| compound | symmetry | method | result |
|---|---|---|---|
| K4NaU3O12 | Im-3m | r²SCAN | field gradient Vzz (K) 0.11 ×10²¹ V/m²; field gradient's asymmetry (K) 0.00; quadrupole coupling size (K) 0.156 MHz; highest NQR line (K) 0.078 MHz; field gradient Vzz (Na) 0.00 ×10²¹ V/m² |
| monoclinic ordered PdGe0.25Si0.75 | No. 6 | r²SCAN | field gradient Vzz (Ge) -5.94 ×10²¹ V/m²; field gradient's asymmetry (Ge) 0.18; quadrupole coupling size (Ge) 28.2 MHz; highest NQR line (Ge) 4.68 MHz |
| orthorhombic VCo3Zn2 | No. 65 | r²SCAN | field gradient Vzz (V) 1.46 ×10²¹ V/m²; field gradient's asymmetry (V) 0.14; quadrupole coupling size (V) 1.83 MHz; highest NQR line (V) 0.392 MHz |
| tetragonal Mg3Ga2Cr12Se24 | No. 119 | r²SCAN | field gradient Vzz (Ga) -2.25 ×10²¹ V/m²; field gradient's asymmetry (Ga) 0.60; quadrupole coupling size (Ga) 9.30 MHz; highest NQR line (Ga) 4.92 MHz |